Within r2SCAN+D3(BJ), RbKPb2Sb2 (P4mm) is found to have a formation energy of -0.4 eV/atom.
Cs3Cu2F7 (#139) was studied in r2SCAN+U, where its formation energy equals -2.4 eV/atom.
Within r2SCAN, PbZrO3 (Cm) is found to have a formation energy of -2.7 eV/atom.
ordered Hg0.25Zn0.75Se (#121) was studied in r2SCAN+rVV10, where its formation energy equals -0.7 eV/atom.